First-principles data

Q: What does r²SCAN+rVV10 with HSE06 band edges give for Pm-3m PrMg(110) on Fm-3m Mg2Ge(111) (remark: this method failed a lab check: a barrier's change between two metals on one substrate; 4f levels left out)?
A: The Schottky barrier height for electrons is 0.09 eV and the Schottky barrier height for holes is 0.34 eV.

Q: What does r²SCAN+rVV10 with HSE06 band edges give for an Au(111) [Fm-3m] contact to MgTe(10-10) [P6_3mc] (remark: this method failed a lab check: a barrier's change between two metals on one substrate)?
A: The Schottky barrier height for electrons is 1.72 eV and the Schottky barrier height for holes is 1.39 eV.

Task: estimate the r²SCAN+rVV10 with HSE06 band edges result for a Cd(0001) [P6_3/mmc] contact to ScPtSb(110) [F-43m] (remark: this method failed a lab check: a barrier's change between two metals on one substrate).
Answer: Schottky barrier height for electrons 0.80 eV and Schottky barrier height for holes -0.02 eV

Q: What does r²SCAN+rVV10 with HSE06 band edges give for monolayer MoTe2 on an AuAl2(111) electrode (remark: this method failed a lab check: a barrier's change between two contacts, against spectra)?
A: The Schottky barrier height for electrons is 0.549 eV and the Schottky barrier height for holes is 0.826 eV.

Q: What does r²SCAN+rVV10 with HSE06 band edges give for Pnma NiSi(111) on P42/mnm GeO2(100) (remark: this method failed a lab check: a barrier's change between two metals on one substrate)?
A: The Schottky barrier height for electrons is -0.02 eV and the Schottky barrier height for holes is 3.77 eV.